Task: estimate the DFT (r2SCAN) result for Y4PtSe3 (I4/mmm).
Answer: Y–Pt nearest-neighbor distance 2.78 Å and Y–Se nearest-neighbor distance 2.89 Å

Task: estimate the r2SCAN+rVV10 result for PtY6I10 (P-1).
Answer: Y–Pt nearest-neighbor distance 2.71 Å and Y–I nearest-neighbor distance 3.02 Å

Task: estimate the r2SCAN+rVV10 result for C13H16N2O4 (P21).
Answer: H–O nearest-neighbor distance 0.98 Å, C–H nearest-neighbor distance 1.08 Å, C–O nearest-neighbor distance 1.24 Å, C–N nearest-neighbor distance 1.33 Å and NN C–C separation 1.34 Å

Task: estimate the r2SCAN+rVV10 result for C12H16CaCl2N4O4 (C2/c).
Answer: O–H nearest-neighbor distance 0.98 Å, N–H nearest-neighbor distance 1.02 Å, C–H nearest-neighbor distance 1.08 Å, C–O nearest-neighbor distance 1.25 Å, C–N nearest-neighbor distance 1.32 Å and NN C–C separation 1.39 Å